{"formula": "TiMoB2", "sg": "Amm2", "xc": "DFT (r2SCAN)", "L* (CIELAB colour)": 77, "colour parameter a*": 2, "CIE b*": 8, "CIE 1976 a,b chroma": 9}
{"formula": "MgPd12Pt3", "sg": "P4/mmm", "xc": "DFT (r2SCAN)", "plasma frequency ωp [eV]": 4.37, "r.m.s. Fermi speed [×10⁵ m/s]": 2.76, "ρ·λ [×10⁻¹⁶ Ω m²]": 9.40, "smallest intraband plasma frequency [eV]": 3.42, "maximum plasma frequency [eV]": 4.78, "ρλ along the most favorable axis [×10⁻¹⁶ Ω m²]": 7.98}